Q: What does HSE06 with spin–orbit coupling give for trilead tetraoxide (Pb3O4) (Pbam)?
A: The intrinsic Seebeck coefficient along the a axis at 900 K is 241 uV/K and the undoped b-axis Seebeck coefficient at 900 K is -232 uV/K.

Q: What does r²SCAN give for strontium thiocyanate (Sr(SCN)2) (C2/c)?
A: The C rms vibrational amplitude per axis at 0 K is 6.8 pm, the C rms vibrational amplitude per axis at 300 K is 13.5 pm, the N rms vibrational amplitude per axis at 0 K is 7.7 pm, the N rms vibrational amplitude per axis at 300 K is 15.4 pm, the S rms vibrational amplitude per axis at 0 K is 7.0 pm and the S rms vibrational amplitude per axis at 300 K is 17.3 pm.

Task: estimate the r2SCAN+U result for NiO9P3 (Pccn).
Answer: mean net atomic charge of Ni from Bader analysis 1.65 e, mean net atomic charge of P from Bader analysis 3.90 e and mean net atomic charge of O from Bader analysis -1.48 e

Q: What does r2SCAN+rVV10 give for PtAsS4 (C2/m)?
A: The platinum phonon band centre is 152 1/cm, the arsenic phonon band centre is 169 1/cm and the sulfur phonon band centre is 252 1/cm.